Computed values

## orthorhombic Ti2TaNbO8 (#30)
MACE-MPA-0 (machine-learned potential) results
unit cell volume: 272.4 Å³
number of atoms in the cell: 24